Calculated properties

With r2SCAN+rVV10, we obtain for a film of Au(100) [Fm-3m] on Li3TaO4(010) [C2/c] a shortest interatomic distance across the interface of 2.59 Å and an interfacial dipole of 1.28 eV.
Calculations on a film of TaMoN(001) [P4/nmm] on Sc2Si2O7(010) [C2/m] with r2SCAN+rVV10 yield a shortest interatomic distance across the interface of 2.09 Å and an interfacial dipole of 0.489 eV.
Calculations on a film of Ti6O(0001) [P-31c] on InF3(0001) [R-3c] with r2SCAN+rVV10 yield a shortest interatomic distance across the interface of 2.08 Å and an interfacial dipole of -0.998 eV.
Calculations on R32 Ni3S2(10-11) on Cm B4C(010) with r2SCAN+rVV10 yield a shortest interatomic distance across the interface of 1.86 Å.
With r2SCAN+rVV10, we obtain for a film of Pd7Se4(100) [P21212] on Ba3SiO5(001) [I4/mcm] a shortest interatomic distance across the interface of 2.00 Å.
With r2SCAN+rVV10, we obtain for Fm-3m Ag(100) on Fm-3m BaO(100) a shortest interatomic distance across the interface of 2.80 Å and an interfacial dipole of 1.99 eV.
With r2SCAN+rVV10, we obtain for a film of Zr(0001) [P63/mmc] on AgYTe2(100) [P-421m] a shortest interatomic distance across the interface of 2.85 Å and an interfacial dipole of -0.94 eV.
Calculations on a film of LaPd3(111) [Pm-3m] on BaTe(100) [Fm-3m] with r2SCAN+rVV10 yield a shortest interatomic distance across the interface of 2.77 Å and an interfacial dipole of 0.53 eV.
With r2SCAN+rVV10, we obtain for Fm-3m InTe(111) on P-3m1 CaZn2P2(10-11) a shortest interatomic distance across the interface of 2.66 Å and an interfacial dipole of 0.12 eV.
Calculations on Fdd2 Sr3P4(100) on P4/nmm ThOTe(001) with r2SCAN+rVV10 yield a shortest interatomic distance across the interface of 2.52 Å.
With r2SCAN+rVV10, we obtain for a film of Ru(0001) [P63/mmc] on TaP(001) [I41md] a shortest interatomic distance across the interface of 2.57 Å and a junction contact potential of 0.447 eV.
Calculations on a film of AlInAs2(001) [P-4m2] [zincblende (100)] on MgGeAs2(001) [I-42d] with r2SCAN+rVV10 yield a shortest interatomic distance across the interface of 2.45 Å.
With r2SCAN+rVV10, we obtain for a film of Zr3Ge(110) [P42/n] on BaTiO3(11-20) [R3m] a shortest interatomic distance across the interface of 2.09 Å and an interfacial dipole of 0.20 eV.
With r2SCAN+rVV10, we obtain for F-43m SiC(100) on Pnna GeAsSe(001) a shortest interatomic distance across the interface of 1.85 Å.
Calculations on a film of Rh2P(100) [Fm-3m] on ZnTe(100) [F-43m] with r2SCAN+rVV10 yield a shortest interatomic distance across the interface of 2.48 Å and an interfacial dipole of -1.28 eV.
Calculations on a film of Ti2GaN(0001) [P63/mmc] on La2Zr2O7(110) [Fd-3m] with r2SCAN+rVV10 yield a shortest interatomic distance across the interface of 2.00 Å and an interfacial dipole of 2.58 eV.